Calculated properties

When hexagonal Au2Ni3Sr (P6/mmm) is calculated with r2SCAN, the DOS(E_F) is 0.71 per eV per atom.